First-principles data

MnFeSi₂ (No. 4), (100)-oriented surface by RPBE -> adsorption energy of whole N2 in RPBE -0.60 eV